1. Sr8PdGe2 [C2/m, monoclinic]: r2SCAN energy above hull 107 meV/atom, cohesive energy 2.76 eV/atom, states at Fermi level 0.44 per eV per atom, unenhanced Sommerfeld coefficient 11.6 mJ/(mol K²), density 3.91 g/cm³